Simulation summary

Within DFT (r2SCAN), Ba2N2F (C2/c) is found to have a cell volume (20 atoms) of 395.3 Å³.
AgY2Se (Cmcm) was studied in DFT (r2SCAN), where its cell volume equals 392.1 Å³ and its number of atoms in the cell equals 16.
Li12K3CsSi4O16 (I4/m) was studied in DFT (r2SCAN), where its cell volume equals 801.4 Å³, its number of atoms in the cell equals 72 and its volume per atom equals 11.13 Å³.
Pt3Ni3Mo (P6_3/m) was studied in DFT (r2SCAN), where its cell volume (14 atoms) equals 186.2 Å³ and its volume per atom equals 13.30 Å³.
Sr2RaS3 (P-3m1) was studied in DFT-PBEsol, where its cell volume (6 atoms) equals 174.9 Å³ and its volume per atom equals 29.14 Å³.
TaThN3 (Pnma) was studied in DFT (r2SCAN), where its cell volume (Z = 4) equals 262.0 Å³ and its volume per atom equals 13.10 Å³.
MgGeN2 (P-6m2) was studied in DFT-PBE, where its cell volume equals 45.36 Å³ and its number of atoms in the cell equals 4.
Within vdW-DF-cx, KRb2BiF6 (R3) is found to have a cell volume (hexagonal axes, Z = 3) of 630.9 Å³.
Within DFT (r2SCAN), Cu3Y7Te12 (P1) is found to have a cell volume of 689.5 Å³, a number of atoms in the cell of 22 and a volume per atom of 31.34 Å³.
Within revPBE+D3(BJ), RbBr (P6_3/mmc) is found to have a cell volume of 212.8 Å³, a number of atoms in the cell of 4 and a volume per atom of 53.21 Å³.
PtPd5Ge3 (Amm2) was studied in DFT (r2SCAN), where its cell volume (18 atoms) equals 272.7 Å³.
VBiCaO5 (Pbca) was studied in DFT (r2SCAN), where its cell volume (64 atoms) equals 949.8 Å³.
Nb32Mg15CaO96 (C2) was studied in DFT (r2SCAN), where its cell volume (288 atoms) equals 3295 Å³ and its volume per atom equals 11.44 Å³.
Within DFT (r2SCAN), CsPH2 (P2_1) is found to have a cell volume of 179.7 Å³ and a number of formula units Z of 2.
GaRuAg (Pmmm) was studied in DFT (r2SCAN), where its cell volume equals 54.37 Å³ and its number of formula units Z equals 1.
ZnHg3CdTe5 (R3m) was studied in hybrid DFT (HSE06), where its cell volume (hexagonal axes) equals 1021 Å³ and its number of formula units Z equals 3.